| Compound | Symmetry | System | Theory | Theoretical optical absorption edge minus bandgap [eV] | n(589 nm) | Birefringence Δn at 589 nm |
|---|---|---|---|---|---|---|
| Cs<sub>2</sub>Mg<sub>3</sub>Te<sub>4</sub> | Ibam | gap: G0W0, wavelength: 589, thickness: 500 | an independent-particle absorption spectrum (r²SCAN+rVV10, shifted to G0W0's gap) | 0.38 | 2.15 | 0.002 |
| KTaMoO<sub>6</sub> | Cc | gap: HSE06, wavelength: 589, thickness: 500 | an independent-particle absorption spectrum (r²SCAN, shifted to HSE06's gap) | 0.23 | 2.05 | 0.048 |